DFT results

Ag$_{2}$BiAlS$_{4}$ (space group #31), Hg replacing Ag (HgAg), 1 in every 8 substituted / DFT-r2SCAN / length of lattice vector a: 8.955 Å / b-axis length: 6.703 Å / lattice parameter c: 6.420 Å / mean dopant-site bond length (CN = 4): 2.629 Å / relative change in volume per atom: 0.822 %